DFT results

According to DFT-r2SCAN, TaV [P6_3/mmc] has an unscreened free-electron (Drude) plasma energy of 2.28 eV, a minimum Drude plasma frequency over polarization directions of 2.10 eV, a lowest plasmon energy of 20.79 eV, an absorptance averaged over the solar spectrum in the opaque limit of 37 %, a luminous transmittance T_lum for a 10 nm thin film of 11 % and a bandwidth of hyperbolic dispersion of 0.00 eV.

At the DFT-r2SCAN level, TaCr2 [Fd-3m] shows an unscreened free-electron (Drude) plasma energy of 4.21 eV, a lowest plasmon energy of 10.28 eV, an absorptance averaged over the solar spectrum in the opaque limit of 39 %, a luminous transmittance T_lum for a 10 nm thin film of 8 % and an average interband contribution to Im(ε) in the 800–2500 nm range of 30.

At the DFT-r2SCAN level, BaSi3 [P6_3/mmc] shows an unscreened free-electron (Drude) plasma energy of 6.02 eV, a minimum Drude plasma frequency over polarization directions of 2.77 eV, a lowest plasmon energy of 12.31 eV, an absorptance averaged over the solar spectrum in the opaque limit of 48 % and a bandwidth of hyperbolic dispersion of 0.89 eV.

According to DFT-r2SCAN, Eu4Ir [I4_1/amd] has an unscreened free-electron (Drude) plasma energy of 1.87 eV, a lowest plasmon energy of 10.15 eV, a LSPR quality factor −ε′/ε″ (λ = 633 nm) of 0.16, an absorptance averaged over the solar spectrum in the opaque limit of 48 %, a luminous transmittance T_lum for a 10 nm thin film of 39 % and a bandwidth of hyperbolic dispersion of 0.00 eV.

According to DFT-r2SCAN, La3Pt4 [R-3] has an unscreened free-electron (Drude) plasma energy of 2.46 eV, a minimum Drude plasma frequency over polarization directions of 2.07 eV, a lowest plasmon energy of 12.02 eV, an absorptance averaged over the solar spectrum in the opaque limit of 47 %, a luminous transmittance T_lum for a 10 nm thin film of 25 % and a bandwidth of hyperbolic dispersion of 0.00 eV.

At the DFT-r2SCAN level, Y10Sn4C3 [I4/mmm] shows an unscreened free-electron (Drude) plasma energy of 1.96 eV, a minimum Drude plasma frequency over polarization directions of 1.13 eV, a lowest plasmon energy of 14.15 eV, an absorptance averaged over the solar spectrum in the opaque limit of 56 %, a luminous transmittance T_lum for a 10 nm thin film of 30 % and a bandwidth of hyperbolic dispersion of 0.00 eV.

At the r2SCAN+rVV10 level, ZrSnSe2 [R-3m] shows an unscreened free-electron (Drude) plasma energy of 4.90 eV, a minimum Drude plasma frequency over polarization directions of 3.80 eV, a lowest plasmon energy of 17.80 eV, an absorptance averaged over the solar spectrum in the opaque limit of 48 % and a bandwidth of hyperbolic dispersion of 0.00 eV.

According to DFT-r2SCAN, HoRu4B4 [I41/acd] has an unscreened free-electron (Drude) plasma energy of 2.19 eV, a minimum Drude plasma frequency over polarization directions of 1.82 eV, a lowest plasmon energy of 22.99 eV, an absorptance averaged over the solar spectrum in the opaque limit of 44 %, a luminous transmittance T_lum for a 10 nm thin film of 17 % and a bandwidth of hyperbolic dispersion of 0.00 eV.

According to DFT-r2SCAN, TaZn2 [Fd-3m] has an unscreened free-electron (Drude) plasma energy of 4.12 eV, a lowest plasmon energy of 16.84 eV, an absorptance averaged over the solar spectrum in the opaque limit of 43 %, a luminous transmittance T_lum for a 10 nm thin film of 28 % and an average interband contribution to Im(ε) in the 800–2500 nm range of 37.

According to DFT-r2SCAN, Ca2ScS3 [P-3m1] has an unscreened free-electron (Drude) plasma energy of 3.10 eV, a minimum Drude plasma frequency over polarization directions of 1.40 eV, a lowest plasmon energy of 1.73 eV, an interband absorption onset energy of 0.99 eV, an optical transparency window width ΔE above the plasmon of 0.00 eV and an absorptance averaged over the solar spectrum in the opaque limit of 66 %.

At the DFT-r2SCAN level, Pd4Pt4Al [I4/mmm] shows an unscreened free-electron (Drude) plasma energy of 5.87 eV, a minimum Drude plasma frequency over polarization directions of 5.81 eV, a lowest plasmon energy of 22.44 eV, a LSPR quality factor −ε′/ε″ (λ = 633 nm) of 0.63, an absorptance averaged over the solar spectrum in the opaque limit of 28 % and a luminous transmittance T_lum for a 10 nm thin film of 22 %.

At the r2SCAN+rVV10 level, La6P5S [C2/m] shows an unscreened free-electron (Drude) plasma energy of 2.93 eV, a lowest plasmon energy of 0.91 eV, an optical transparency window width ΔE above the plasmon of 0.41 eV, an absorptance averaged over the solar spectrum in the opaque limit of 68 %, a luminous transmittance T_lum for a 10 nm thin film of 50 % and a bandwidth of hyperbolic dispersion of 0.00 eV.

According to DFT-r2SCAN, Cu4Zn3Ga [P4/mmm] has an unscreened free-electron (Drude) plasma energy of 9.03 eV, a minimum Drude plasma frequency over polarization directions of 8.91 eV, a lowest plasmon energy of 13.92 eV, a LSPR quality factor −ε′/ε″ (λ = 633 nm) of 0.35, an absorptance averaged over the solar spectrum in the opaque limit of 23 % and a luminous transmittance T_lum for a 10 nm thin film of 31 %.

According to DFT-r2SCAN, Sr2AgAu3 [Cm] has an unscreened free-electron (Drude) plasma energy of 4.40 eV, a minimum Drude plasma frequency over polarization directions of 3.82 eV, a lowest plasmon energy of 7.29 eV, an absorptance averaged over the solar spectrum in the opaque limit of 43 %, a luminous transmittance T_lum for a 10 nm thin film of 31 % and a bandwidth of hyperbolic dispersion of 0.00 eV.

At the DFT-r2SCAN level, Pd3Pt3B2 [Cmcm] shows an unscreened free-electron (Drude) plasma energy of 5.14 eV, a minimum Drude plasma frequency over polarization directions of 4.39 eV, a lowest plasmon energy of 22.48 eV, a LSPR quality factor −ε′/ε″ (λ = 633 nm) of 0.21, an absorptance averaged over the solar spectrum in the opaque limit of 38 % and a luminous transmittance T_lum for a 10 nm thin film of 27 %.

According to DFT-r2SCAN, ordered AgTe0.5Se1.5 [Immm] has an unscreened free-electron (Drude) plasma energy of 3.21 eV, a minimum Drude plasma frequency over polarization directions of 2.66 eV, a lowest plasmon energy of 16.25 eV, an absorptance averaged over the solar spectrum in the opaque limit of 36 %, a luminous transmittance T_lum for a 10 nm thin film of 14 % and a bandwidth of hyperbolic dispersion of 0.10 eV.